Ba2Pt8P (barium platinum phosphide) [Amm2, No. 38] / r2SCAN / resistivity times mean free path along worst axis 43.8 ×10⁻¹⁶ Ω m²
SrNiSb [P-6m2] / r2SCAN+rVV10 / resistivity times mean free path along worst axis 39.3 ×10⁻¹⁶ Ω m²